crystal  space group  functional  resistivity at 300 K [μΩ cm]
WRu3  P63/mmc  PBEsol + SOC  26.0
Hf4BN3  Pm-3m  r2SCAN  21.0
ThIrSi3  I4mm  r2SCAN  41.0
W3TiC4  Cmm2  PBEsol  38.3